orthorhombic La2SiO4Se in Pbcm, no. 57, Se_{O}, 8e site (0.45, 0.23, 0.62) / r2SCAN with HSE06 band edges (remark: further charges may be stable) / full width at half maximum of the emission band at 300 K for electron capture at charge +1 0.55 eV
hexagonal Hf3Te4 in P63/m, no. 176 / r2SCAN+rVV10 / first-neighbor distance r(Hf–Te) 2.87 Å
orthorhombic CrZnN2 in Pna21, no. 33, absolute temperature 600 K / r²SCAN / lattice thermal conductivity 13 W m-1 K-1 / monoisotopic lattice thermal conductivity 14 W m-1 K-1 / κL at 100 nm grain size 6.8 W m-1 K-1 / lattice thermal diffusivity αL 3.9 mm²/s / CV 3.40 MJ/(m³ K) / heat-capacity-weighted relative anharmonic linewidth (% of phonon frequency) 2.7
cubic TlIrFeHf in F-43m, no. 216 / MACE-MPA-0 (machine-learned potential) / average volume per atom 17 Å3/atom
orthorhombic Co2Hf2SiGe3 in Amm2, no. 38 / PET-OMat-S (machine-learned potential) / lowest zone-center optical phonon frequency (negative if imaginary) 59.03 cm-1
Ti2Co2Pt in Cmcm / r²SCAN / N(EF) including spin-orbit coupling 0.42 per eV per atom / cohesive energy with SOC 5.25 eV/atom
triclinic AuS2Br2 in P-1, no. 2 / HSE06 / calculated band-gap energy 1.2 eV
CuGaGe in P4/nmm / r²SCAN / average volume per atom 16 Å3/atom
tetragonal Ti2MgHfP2 in I4mm, no. 107 / r²SCAN / average volume per atom 16 Å3/atom
cubic Fe16Ta6Ge7 in Fm-3m, no. 225, (100) face / r²SCAN / surface energy σ 2.1 J/m²
RuCu5 in P4/mmm / PBEsol / K0 192 GPa
orthorhombic VTa2Sb in Ama2, no. 40 / r²SCAN / shear modulus 89.3 GPa / E-modulus 232 GPa / Poisson's ratio 0.30 / mass per unit volume 12.9 g/cc / bulk modulus under hydrostatic loading 193 GPa / elastic anisotropy (universal index) 0.60